DFT results

## Sr2AgAs in Amm2
r²SCAN+rVV10 results
plasma frequency: 0.53 eV
RMS Fermi velocity: 2.23 ×10⁵ m/s
ρ0λ product: 428 ×10⁻¹⁶ Ω m²
ωp,min: 0.40 eV
maximum plasma frequency: 0.70 eV
resistivity scaling figure of merit ρλ for the best axis: 272 ×10⁻¹⁶ Ω m²

## Sc3Au2Al3 in P-62m
DFT (r2SCAN) results
plasma frequency: 4.11 eV
RMS Fermi velocity: 5.13 ×10⁵ m/s
ρ0λ product: 15.4 ×10⁻¹⁶ Ω m²
ωp,min: 3.04 eV
maximum plasma frequency: 5.67 eV
resistivity scaling figure of merit ρλ for the best axis: 8.68 ×10⁻¹⁶ Ω m²